Simulation summary

RPBE predicts that Zn2SeTe (R3m) has a unit cell volume (hexagonal axes) of 345.5 Å³ and a number of formula units Z of 3. PET-MAD-S 1.6 (machine-learned potential) gives CsCl-type SiRu (Pm-3m) a unit cell volume of 24.75 Å³ and a number of formula units Z of 1. DFT (r2SCAN) predicts that ZnScN (Amm2) has a unit cell volume of 1170 Å³, a number of formula units Z of 30 and a volume per atom of 13.00 Å³. DFT (r2SCAN) gives Pb2HgSeTe2 (I4/mmm) a unit cell volume (12 atoms) of 387.2 Å³. DFT (r2SCAN) predicts that YPb2 (Cmcm) has a unit cell volume (12 atoms) of 342.3 Å³. DFT (r2SCAN) predicts that La5Pb3Sb (P6_3/mcm) has a unit cell volume (Z = 2) of 617.9 Å³. r2SCAN+rVV10 predicts that CuAl2-type Cr2B has a unit cell volume of 110.2 Å³ and a number of formula units Z of 4. WC gives NaCl-type LaS a unit cell volume (8 atoms) of 196.2 Å³ and a volume per atom of 24.53 Å³. r2SCAN+U gives CoRe2O8 (P-3m1) a unit cell volume (11 atoms) of 179.4 Å³. DFT (PBE) gives NdTiO2N (Pnma) a unit cell volume of 242.8 Å³ and a number of formula units Z of 4. r2SCAN+D3(BJ) predicts that Be2Br3I (P1) has a unit cell volume (6 atoms) of 173.8 Å³. hybrid DFT (HSE06) gives Li2TlPO4 (I-42m) a unit cell volume of 201.4 Å³, a number of formula units Z of 2 and a volume per atom of 12.59 Å³. r2SCAN+rVV10 predicts that Cs2ThIBr5 (I4mm) has a unit cell volume of 717.5 Å³ and a number of atoms in the cell of 18. r2SCAN+rVV10 predicts that PdAl4Si (P4/mmm) has a unit cell volume of 103.6 Å³ and a number of atoms in the cell of 6. DFT (r2SCAN) gives chalcopyrite MgSiP2 a unit cell volume (16 atoms) of 333.6 Å³ and a volume per atom of 20.85 Å³. DFT (PBEsol) gives Ag6Ni2RhAu3 (Cmmm) a unit cell volume (24 atoms) of 370.4 Å³. rVV10 predicts that orthorhombic SrPbO3 (Pnma) has a unit cell volume of 310.6 Å³ and a number of atoms in the cell of 20. DFT (r2SCAN) gives Sc2SbSe (P4/mmm) a unit cell volume of 92.67 Å³ and a number of formula units Z of 1. DFT (r2SCAN) predicts that Ba2RuO6 (Cm) has a unit cell volume of 791.1 Å³ and a number of atoms in the cell of 54. DFT (r2SCAN) predicts that Ta2Co2AlSb (I-42d) has a unit cell volume of 393.7 Å³ and a number of atoms in the cell of 24. DFT (PBEsol) predicts that Na2LiAgCl4 (R-3m) has a unit cell volume (hexagonal axes, Z = 3) of 482.5 Å³ and a volume per atom of 20.10 Å³. r2SCAN+D4 predicts that In4SiS3 (Pmmm) has a unit cell volume (8 atoms) of 173.6 Å³ and a volume per atom of 21.70 Å³. PBE+U predicts that AgFeBO3 (P-1) has a unit cell volume of 142.8 Å³, a number of formula units Z of 2 and a volume per atom of 11.90 Å³. r2SCAN+U gives FeSbO4 (Cmmm) a unit cell volume of 133.4 Å³ and a number of atoms in the cell of 12.